First-principles data

r2SCAN meta-GGA predicts that Ti2RhGa (P4/mmm) has a bulk modulus of 154 GPa.

derived from a search for surface states (r²SCAN) gives SrBe<sub>3</sub>O<sub>4</sub> (P-62c) a share of the crystal's semilocal gap that the face keeps of 77 %.

r²SCAN+U gives Ti<sub>4</sub>V<sub>2</sub>O<sub>9</sub> (Cc) a rms displacement along one axis at 0 K (Ti) of 0.039 Å, a rms displacement along one axis at 0 K (V) of 0.039 Å and a rms displacement along one axis at 0 K (O) of 0.053 Å.

r2SCAN meta-GGA gives Y<sub>2</sub>SiAs (Cmcm) a unscreened plasma energy of free electrons of 2.63 eV, a least unscreened plasma energy over polarisations of 2.14 eV, a lowest plasmon of 15.93 eV, a sunlight absorbed by an opaque piece of 58 %, a daylight through a 10 nm film of 39 % and a width of hyperbolic range of 0.00 eV.

r2SCAN meta-GGA gives CrCuAl<sub>2</sub> (P4/mmm) a quadrupole coupling size (Cu) of 2.53 MHz, a highest NQR line (Cu) of 1.27 MHz and a field gradient Vzz (Al) of -0.02 ×10²¹ V/m².

DFT (PBEsol) predicts that Na2YBiTe3Se (Pm) (-2% biaxial strain in the (010) plane) has a lowest optical phonon at the zone centre (negative if imaginary) of 37.97 cm⁻¹, a mean electronic relative permittivity of 9.763 and a long-wavelength refractive index (mean over directions) of 3.124.

r²SCAN+rVV10 gives amorphous (ZrO<sub>2</sub>)<sub>0.51</sub>(PbO)<sub>0.49</sub> (remark: a learned potential made the glass) a density of 6.69 g/cm³.

r2SCAN meta-GGA gives Zr<sub>2</sub>Ga (I4/mcm) a reflectance (450 nm) of 50 %, a reflectance (550 nm) of 47 %, a reflectance (633 nm) of 49 % and a reflectance (650 nm) of 50 %.

optB88-vdW gives ordered InP<sub>0.5</sub>As<sub>0.5</sub> (P-4m2) a volume of 28 Å³/atom.

r²SCAN+rVV10 gives C<sub>11</sub>H<sub>10</sub>BrNO<sub>2</sub> (P2<sub>1</sub>) a hole mass (along a) of 3.3 m_e, a hole mass (along b) of 8.5 m_e and a hole mass (along c) of 45 m_e.

r2SCAN meta-GGA predicts that Ce<sub>4</sub>CO<sub>3</sub> (R-3m) has a field gradient Vzz (C) of 0.08 ×10²¹ V/m² and a field gradient's asymmetry (C) of 0.39.

r2SCAN meta-GGA gives ScHf<sub>7</sub>Os<sub>8</sub> (Pm-3m) a shear modulus of 127 GPa and a Young's modulus of 321 GPa.

r²SCAN0 gives orthorhombic BeSiN<sub>2</sub> (Pna2<sub>1</sub>) a calculated band gap of 7.7 eV.

MGGAC predicts that the (001) surface of Ba4AgGe (C2/c) (6.2 Å film) has a surface electron affinity of 2.5 eV.

r²SCAN+rVV10 gives amorphous (Ta<sub>2</sub>O<sub>5</sub>)<sub>0.291</sub>(TiO<sub>2</sub>)<sub>0.397</sub>(SiO<sub>2</sub>)<sub>0.278</sub>(La<sub>2</sub>O<sub>3</sub>)<sub>0.033</sub> (remark: a learned potential made the glass) a density of 5.578 g/cm³, a Young's modulus of 89.812 GPa, a mean coordination of the cations of 5.337, a mean bond length of 1.931 Å and a formation energy of -3.118 eV/atom.

r2SCAN meta-GGA gives Ag<sub>4</sub>Zn<sub>2</sub>Sn (I4/mmm) a colour CIELAB (L*) of 91, a colour CIELAB (a*) of -1, a colour CIELAB (b*) of 0.00 and a colour CIELAB (C*) of 1.

PBEsol+DMFT gives MnFeSe2 (P-4m2) (+3% uniaxial strain along [001], other dimensions held) a largest lasting moment of a d shell in the paramagnet of 2.556 μB and a largest instantaneous moment of a d shell of 3.040 μB.

r²SCAN+U predicts that a random solid solution of GdTi<sub>0.125</sub>Ga<sub>0.875</sub>O<sub>3</sub> (Pnma) has a mean sizes of spin moments in atomic spheres (Gd) of 6.86 μB and a mean sizes of spin moments in atomic spheres (Ti) of 0.65 μB.

r2SCAN meta-GGA gives a neutral Cu vacancy defect in Hf<sub>5</sub>CuPb<sub>3</sub> (P6<sub>3</sub>/mcm) (under copper-rich conditions) a formation energy of 0.7 eV.

HSE06 hybrid DFT gives a Cr dopant on a Mo site in TiTaWMo (F-43m) (1 out of 8) (remark: doubtful) a substitution energy of 0.2 eV.

r2SCAN meta-GGA gives Sr<sub>2</sub>BiInO<sub>6</sub> (P2<sub>1</sub>/c) (calculated at 300 K) a median free path (heat carriers) of 30 nm, a median speed (heat carriers) of 2.8 km/s and a median lifetime (heat carriers) of 11 ps.

r2SCAN meta-GGA predicts that ErPdTl (P-62m) has a states at the Fermi level per eV per atom of its element (Er 5d) of 0.98, a states at the Fermi level per eV per atom of its element (Pd 4d) of 0.18, a states at the Fermi level per eV per atom of its element (Tl 6s) of 0.032 and a states at the Fermi level per eV per atom of its element (Tl 6p) of 0.77.

r²SCAN with HSE06 band edges gives the Al self-interstitial in AlTaO<sub>4</sub> (I4<sub>1</sub>md) (at the defect's most favorable μ limit) (remark: further charges may be stable) a formation energy with Fermi level at valence band top (charge +3) of -7.91 eV and a formation energy with Fermi level at valence band top (charge +2) of -4.42 eV.

r2SCAN meta-GGA gives AgSnSe<sub>2</sub> (P4/mmm) a field gradient Vzz (Ag) of 0.75 ×10²¹ V/m², a field gradient's asymmetry (Ag) of 0.00, a field gradient Vzz (Sn) of -5.43 ×10²¹ V/m² and a field gradient's asymmetry (Sn) of 0.00.